Calculations on Chevrel-phase LaMo6Se8 with r2SCAN yield a bulk modulus B0 of 74 GPa.
Calculations on ordered GaAs0.4Sb0.6 (space group I-4m2) with r²SCAN-L (remark: doubtful: it includes the strain energy of another functional's geometry) yield a formation energy from the elements of -0.27 eV per atom.
With r2SCAN, we obtain for Mg2Pt3In (space group P-3m1) a first-neighbor distance r(Mg–Pt) of 2.71 Å and a first-neighbor distance r(Pt–In) of 2.77 Å.
Calculations on CaAuAl (space group P-62m) with r2SCAN yield a density of states at the Fermi level of 0.53 per eV per atom.
Calculations on v_S in AgCd2GaS4 (space group I-42m) with DD-RSH-CAM yield a (2+/0) transition level above the valence band of 1.53 eV and a (2+/0) transition level below the conduction band of 1.16 eV.
Calculations on Sb_Sn in magnesium tin nitride (space group I-42d) with r²SCAN with HSE06 band edges (remark: further charges may be stable) yield a (1+/0) donor level above the valence band of 2.15 eV and a donor ionization energy (1+/0) of 0.03 eV.
With r2SCAN, we obtain for Nb3Ru (space group P4/mmm) an imaginary part of the interband dielectric function at 3 eV of 17 and an imaginary part of the interband dielectric function at 5 eV of 15.
Calculations on Rh2GaB2 (space group I4/mmm) with r2SCAN yield a bare intraband plasma frequency ħω_p of 4.33 eV, a smallest principal Drude plasma energy ħω_p of 2.71 eV, a lowest bulk plasmon energy of 10.27 eV, an opaque-surface solar absorptance α_sol of 49 %, a visible light transmittance of a 10 nm film of 44 % and a spectral width of the hyperbolic regime of 0.14 eV.
With r2SCAN, we obtain for BaNb2Xe5F22 (space group Fmmm) a modulus of the niobium nuclear quadrupole coupling e²Qq/h of 25.3 MHz and a highest Nb NQR frequency of 4.22 MHz.
Calculations on TlZn(SO4)Cl (space group P21/c) with r2SCAN (remark: without LO-TO splitting) yield a highest phonon wavenumber at q = 0 (without LO–TO splitting) of 1202 cm^-1.
With r²SCAN+rVV10, we obtain for AuBi2Se (space group R-3m) a real part of the dielectric constant at a wavelength of 633 nm of -15 and an optical dielectric constant (imaginary part, 633 nm) of 31.
With MACE-MPA-0 (machine-learned potential), we obtain for TiTaV2O6 (space group R3) a Hill shear modulus of 59.29 GPa, a VRH-averaged elastic modulus E of 160.9 GPa, an elastic constant C11 of 257.2 GPa, an elastic constant C12 of 147.6 GPa, an elastic constant C13 of 158.4 GPa and an elastic constant C33 of 248.8 GPa.
With r²SCAN+U, we obtain for CuNiP2O7 (space group P-1) a total magnetic moment per atom of 0.00 Bohr magnetons per atom.
With r²SCAN+rVV10, we obtain for AgBi2Se4 (space group C2/m) a modulus of rigidity of 10.1 GPa, a Young's modulus of elasticity of 28.0 GPa, a ν of 0.38, a mass density of 7.33 g cm⁻³, a modulus of hydrostatic compression of 33.4 GPa and a universal anisotropic index of 5.1.
Calculations on NH4(C2HO4)(C2H2O4)·2H2O (space group P-1) with r²SCAN+rVV10 shifted to the HSE06 gap yield an optical absorption edge at 1 μm⁻¹ (direct transitions only) of 5.14 eV, a theoretical absorption threshold measured from the band-gap energy of 0.16 eV, an optical absorption edge at 10 μm⁻¹ (direct transitions only) of 6.40 eV, a direct-transition absorption coefficient α(589 nm) of 0.00 per μm and a maximum theoretical PV efficiency for a 0.5-micrometer-thick absorber (direct absorption only) of 0.0 %.
Calculations on MoFe2Ni (space group I-4m2) with r2SCAN yield a real part of the dielectric constant at a wavelength of 633 nm of 9.0 and an optical dielectric constant (imaginary part, 633 nm) of 33.